Calculated properties

crystal	symmetry	system	functional	remark	result
Zr<sub>5</sub>Ge<sub>3</sub>	I4/mcm	-	r2SCAN	-	bulk modulus 127 GPa
La<sub>2</sub>Cu<sub>3</sub>Ga<sub>4</sub>Sn	P-4m2	-	r2SCAN	-	plasma frequency 4.50 eV; rms Fermi velocity 6.49 ×10⁵ m/s; resistivity times mean free path 16.8 ×10⁻¹⁶ Ω m²; lowest plasma frequency 3.08 eV; highest plasma frequency 5.06 eV; resistivity times mean free path along best axis 13.7 ×10⁻¹⁶ Ω m²
In4GeS4	Pa-3	(100) surface, ending in S over 2 In	r2SCAN	-	outer atoms move out from slab middle (S) 0.23 Å
V<sub>6</sub>Bi	P4/nmm	-	r2SCAN	-	volume 16 Å³ per atom
C8H16N2O8S2	P-1	-	r²SCAN+rVV10	-	isochoric specific heat at 298 K 1.09 J/(g K)
CrCu<sub>4</sub>Sn	F-43m	-	r2SCAN	-	site moments (Cr) 3.77 μB; site moments (Sn) -0.07 μB
Sr<sub>2</sub>LaF<sub>7</sub>	P3m1	-	r2SCAN	without LO-TO splitting	top optical phonon 422 cm⁻¹
Mn<sub>7</sub>FeO<sub>10</sub>Cl<sub>3</sub>	Fm-3m	-	r²SCAN+U	-	electron density of states mass 0.63 m_e; effective density of conduction states at 300 K 1.3e+19 per cm³; distance to the next conduction band of its spin 0.34 eV; distance to the conduction bottom of the other spin 1.39 eV; hole mass 13 m_e; hole density of states mass 12 m_e
Tl<sub>2</sub>MoO<sub>2</sub>S<sub>2</sub>	C2/c	on the lattice of K2MoO2S2	HSE06	-	calculated smallest direct gap 2.818 eV
Cs4SmTb3Se8	R-3m	-	r²SCAN+rVV10	-	volume 32 Å³ per atom
Li<sub>3</sub>HoSb<sub>2</sub>	P-3m1	-	r2SCAN	-	energy of formation -1.0 eV per atom
V<sub>6</sub>Mo<sub>3</sub>Ru	P2<sub>1</sub>/m	-	r2SCAN	-	resistivity times mean free path along worst axis 10.6 ×10⁻¹⁶ Ω m²
ScCoGe	P4/nmm	-	r2SCAN	-	net moment 0.0 μB per atom
Ca<sub>2</sub>CdSbP	Cmc2<sub>1</sub>	-	r²SCAN+rVV10	-	electrons per atom (filled shells, P 3p) 4.8; band centre from the valence band top (filled shells, P 3p) -2.47 eV
Y<sub>2</sub>GaSb	Cmcm	-	r²SCAN+rVV10	-	interband ε2 (3 eV) 11; interband ε2 (5 eV) 10
LaIr<sub>2</sub>Si<sub>2</sub>	P4/nmm	-	r2SCAN	-	highest phonon energy 51 meV
PrMg<sub>2</sub>(111) [Fd-3m]/InSe(0001) [R3m] junction	-	-	r²SCAN+rVV10	-	shortest distance across 2.57 Å; interface dipole -1.84 eV
CrMo3Ru2	R-3m	+1.2% biaxial strain in the (11-20) plane	PBEsol	-	volume 15 Å³ per atom
Ag<sub>2</sub>GeTe<sub>3</sub>	Cc	-	r²SCAN+rVV10	-	energy above hull 13 meV/atom; cohesive energy 3.04 eV/atom; density 6.09 g/cm³; formation energy with spin-orbit coupling -0.048 eV/atom
CsTlSe	P4/nmm	-	PBEsol	doubtful	hole mass (harmonic mean over directions) 1.219 m_e
ordered AlAs<sub>0.8</sub>P<sub>0.2</sub>	I-4	-	PBEsol	-	elastic constant C13 56.82 GPa; elastic constant C33 111.6 GPa; elastic constant C44 52.54 GPa; Poisson's ratio (Hill average) 0.272; Vickers hardness (empirical estimate) 6.109 GPa; longitudinal speed of sound in a polycrystal 6.121 km/s
Ca<sub>6</sub>Se<sub>5</sub>S	C2/m	p-type carriers	r²SCAN+SOC	-	Seebeck coefficient at 600 K (doping 1e+18 per cm³) 585 μV/K; Seebeck coefficient at 600 K (doping 1e+19 per cm³) 387 μV/K; Seebeck coefficient at 600 K (doping 1e+20 per cm³) 200 μV/K; Seebeck coefficient at 600 K (doping 1e+21 per cm³) 74 μV/K
Cs2RbK3F6	C2/m	-	r2SCAN	-	hole mass (along b) 8.0 m_e; hole mass (along c) 10 m_e
In<sub>2</sub>MoO<sub>6</sub>	P4<sub>2</sub>/mnm	Sn atom occupying an In lattice site	r²SCAN with HSE06 band edges	further charges may be stable; Its formation energy is below zero at every Fermi level, so either the crystal takes up this defect in bulk, or a competing phase that would limit it isn't listed	unpaired electrons (charge +1) 0.00; unpaired electrons (charge 0) 1